Within r²SCAN, InSi₆ (space group #146) is found to have a net magnetic moment of 0.00 μB/atom.